Computed values

Calculations on SrTaCu2As3 in P2221 with DFT (r2SCAN) yield a net magnetic moment μ of 0.00 Bohr magnetons per atom.

Calculations on orthorhombic hafnium zirconium nitride Hf$_2$ZrN in #65 with DFT-PBEsol yield a lowest zone-center optical phonon frequency (negative if imaginary) of 119.8 cm^-1.

With DFT (r2SCAN), we obtain for Tb2MgS4 in Fd-3m a shear modulus of 26 GPa and an elastic modulus (E) of 70 GPa.

With DFT (r2SCAN), we obtain for monoclinic CrP$_2$O$_8$ in #15 a single-crystal elastic constant C11 of 172 GPa, a single-crystal elastic constant C12 of 9.2 GPa, a single-crystal elastic constant C13 of 38.1 GPa, a single-crystal elastic constant C22 of 98.5 GPa, a single-crystal elastic constant C23 of -27.1 GPa and a single-crystal elastic constant C33 of 90.3 GPa.

Calculations on TaRhSn in F-43m with DFT (r2SCAN) yield a bulk elastic modulus of 181 GPa.

With r2SCAN+rVV10, we obtain for tetragonal ordered YSb$_{0.8}$As$_{0.2}$ in #139 an interband part of Im ε(ω) at a photon energy of 0.5 eV of 3.9, an interband part of Im ε(ω) at a photon energy of 0.75 eV of 1.5, an interband part of Im ε(ω) at a photon energy of 1 eV of 7.3, an interband part of Im ε(ω) at a photon energy of 1.25 eV of 14, an interband part of Im ε(ω) at a photon energy of 1.5 eV of 13 and an interband part of Im ε(ω) at a photon energy of 2 eV of 11.

Calculations on trigonal LiVTeO$_6$ in #163 with hybrid DFT (HSE06) yield a calculated E$_g$ of 2.84 eV.

Calculations on trigonal TaTi$_2$S$_2$Se$_4$ in #156 with DFT (LDA) yield a density of states within about 0.2 eV of the Fermi energy of 0.485 states/eV per atom.

In the lab, Mg2SiO4 (olivine, Pnma) shows a formation enthalpy of -508.2 kcal/mol (298 K). With DFT (r2SCAN), we obtain for Mg2SiO4 in Cmc21 a ΔH$_f$ of -2.87 eV/atom.

Calculations on monoclinic ordered HgGeSe$_{0.5}$S$_{0.5}$ in #11 with DFT (r2SCAN) (remark: doubtful: it includes the strain energy of another functional's geometry) yield a relative energy E$_{rel}$ (reference: Pmm2 ordering) of -2.515 meV atom⁻¹.

Calculations on monoclinic Ti-Ag-Al compound TiAg$_2$Al$_3$ in #6 with DFT (LDA) yield a ΔH$_f$ of -0.21 eV/atom.

With DFT (r2SCAN), we obtain for K3Sc3SnS8 in R-3m (at 300 K) a median free path ℓ of the phonons that carry heat of 25 nm, a v$_{median}$ of heat-carrying phonons of 2.9 km s⁻¹ and a median lifetime of heat-carrying phonons of 7.4 ps.

Calculations on 1T-lithium vanadium disulfide with DFT (r2SCAN) yield a volume-normalised absorption cross-section of a small spherical particle in water over 400–700 nm of 6.4 μm²/μm³ and a volume-normalised absorption cross-section of a small spherical particle in water over 700–1350 nm of 5.4 μm²/μm³.

Calculations on tetragonal Zr-Ti-Au compound ZrTiAu in #107 with DFT-PBEsol yield a product of resistivity and electron mean free path in the ab plane of 19.63 10⁻¹⁶ Ω m², a (ρλ)_c of 19.52 10⁻¹⁶ Ω m², a ν$_{VRH}$ of 0.335, a speed of sound (longitudinal, polycrystalline) of 4.544 km s⁻¹, a v$_t$ (polycrystal) of 2.265 km s⁻¹ and a Debye temperature Θ$_D$ from the average sound velocity of 286.1 K.

With r2SCAN+rVV10, we obtain for rhombohedral manganese rhodium telluride Mn$_3$RhTe$_8$ in #166 a logarithmic derivative of the magnetic moment with respect to volume of 0.47 and a bulk modulus B of 30.8 GPa.

Calculations on Pnma YCuS2(001) on P21/m PbTi3O7(101) with r2SCAN+rVV10 with HSE06 band edges yield an E$_v$(YCuS$_2$) - E$_v$(PbTi$_3$O$_7$) of 1.94 eV and an E$_c$(YCuS$_2$) - E$_c$(PbTi$_3$O$_7$) of 1.30 eV.